Calculated properties

PtAg3 (I4/mmm) by r²SCAN+SOC -> cell volume 132.9 Å³, number of atoms in the cell 8, volume per atom 16.61 Å³
orthorhombic CrO₃Sb (Pnma) by r²SCAN+U -> cell volume (Z = 4) 228.0 Å³
trigonal CuNiRh₄Ru₆ (P3m1) by DFT-r2SCAN -> cell volume 159.3 Å³, number of formula units Z 1, volume per atom 13.27 Å³
orthorhombic Br₆LiPb₂ (Pnnm) by r²SCAN+rVV10 -> cell volume (Z = 2) 569.5 Å³
cubic ZrO2 (Fm-3m) by SevenNet-0 (machine-learned potential) -> cell volume 136.5 Å³, number of formula units Z 4, volume per atom 11.38 Å³
monoclinic CuKLa₂S₆ (C2/c) by DFT-r2SCAN -> cell volume 999.2 Å³, number of atoms in the cell 40
monoclinic As₄Cl₄S₂SeTe (Cm) by rev-vdW-DF2 (remark: doubtful: it relaxed to a cell whose proportions differ from the given one's by over 8%) -> cell volume (Z = 2) 577.6 Å³, volume per atom 24.07 Å³
Lu3BC3 (Cmcm) by DFT-r2SCAN -> cell volume (Z = 4) 387.0 Å³
cubic BaPtTe (P2₁3) by DFT-r2SCAN -> cell volume 365.9 Å³, number of formula units Z 4
rhombohedral Ag₆NbTa₂ (R3̄m) by r²SCAN+D3(BJ)+SOC -> cell volume (hexagonal axes) 452.1 Å³, number of atoms in the cell 27, volume per atom 16.74 Å³
orthorhombic HfO₄V (Cmmm) by DFT-PBEsol -> cell volume 132.5 Å³, number of atoms in the cell 12
orthorhombic CoNiRu₂Si₄Sr₄ (Fmm2) by MACE-MPA-0 (machine-learned potential) -> cell volume (48 atoms) 1151 Å³